First-principles data

With r2SCAN+rVV10, we obtain for LuPrO3 perovskite a unit cell volume of 287.4 Å³ and a number of atoms in the cell of 20.